First-principles data

Calculations on N_S in 2H-tungsten disulfide (at the chemical potential limit most favorable to the defect) with r2SCAN+rVV10 with HSE06 band edges yield a formation energy with Fermi level at valence band top (charge 0) of 1.49 eV and a formation energy with Fermi level at valence band top (charge -1) of 1.65 eV.
Calculations on interstitial Te in chalcopyrite CuGaTe2 (space group I-42d) (in the growth that favours it most) with r2SCAN+rVV10 with HSE06 band edges yield a formation energy with Fermi level at valence band top (charge +2) of 2.76 eV, a formation energy with Fermi level at valence band top (charge +1) of 2.52 eV, a formation energy with Fermi level at valence band top (charge 0) of 2.77 eV and a formation energy with Fermi level at valence band top (charge -2) of 5.30 eV.
With r2SCAN+rVV10 with HSE06 band edges, we obtain for P vacancy in Sr2GaSiP (space group P21/m) (in the growth that favours it most) (remark: further charges may be stable) a formation energy with Fermi level at valence band top (charge +2) of 0.26 eV, a formation energy with Fermi level at valence band top (charge +1) of -0.09 eV and a formation energy with Fermi level at valence band top (charge 0) of 0.34 eV.
With r2SCAN with HSE06 band edges, we obtain for O on As's site in Ca5Ga2As6 (space group Pbam) (site 4h at 0.02 0.41 0.5, in the growth that favours it most) (remark: further charges may be stable) a formation energy with Fermi level at valence band top (charge -1) of 1.34 eV.
Calculations on Li_Cu in copper(I) sulfide (space group P43212) (at the chemical potential limit most favorable to the defect) with r2SCAN with HSE06 band edges yield a formation energy with Fermi level at valence band top (charge 0) of 0.33 eV.
Calculations on Eu on Cd's site in Ag2CdSiSe2S2 (space group C2) (in the growth that favours it most) with r2SCAN with HSE06 band edges (remark: further charges may be stable) yield a formation energy with Fermi level at valence band top (charge 0) of 0.81 eV.
Calculations on O_i in thallium tellurite (space group P21/c) (at the chemical potential limit most favorable to the defect) with r2SCAN+rVV10 with HSE06 band edges (remark: further charges may be stable) yield a formation energy with Fermi level at valence band top (charge +2) of 0.07 eV, a formation energy with Fermi level at valence band top (charge 0) of 1.62 eV, a formation energy with Fermi level at valence band top (charge -1) of 2.66 eV and a formation energy with Fermi level at valence band top (charge -2) of 4.38 eV.
Calculations on Li on Zn's site in MgZnS2 (space group P-4m2) (in the growth that favours it most) with r2SCAN with HSE06 band edges (remark: further charges may be stable) yield a formation energy with Fermi level at valence band top (charge +1) of 1.39 eV, a formation energy with Fermi level at valence band top (charge 0) of 1.15 eV and a formation energy with Fermi level at valence band top (charge -1) of 1.98 eV.